r2SCAN meta-GGA run on orthorhombic ThNp3S4 in Cmmm, #65 finished: E_f = -2.07 eV/atom
r2SCAN meta-GGA run on monoclinic V6W2Al in C2/m, #12 finished: E_f = -0.07 eV/atom
r2SCAN+rVV10 run on rhombohedral K24Mg3AlI32 in R3m, #160 finished: E_f = -1.53 eV/atom
r2SCAN meta-GGA run on triclinic Cu2Al2O5 in P-1, #2 finished: E_f = -2.15 eV/atom
r2SCAN+rVV10 run on triclinic KAgSn2Cl6 in P1, #1 finished: E_f = -1.30 eV/atom
r2SCAN+D3(BJ) run on monoclinic HfSSe in Cm, #8, two-dimensional structure, 1L finished: E_f = -1.64 eV/atom
r2SCAN+rVV10 run on monoclinic KInS2 in C2/c, #15 finished: E_f = -1.16 eV/atom
revPBE+D3 run on monoclinic RbAuI3 in C2/m, #12 finished: E_f = -0.61 eV/atom